Computed values

When Ba3 Cu1 O9 Os2 in C2/m is calculated with r²SCAN, the net magnetization is 0.00 μB per atom.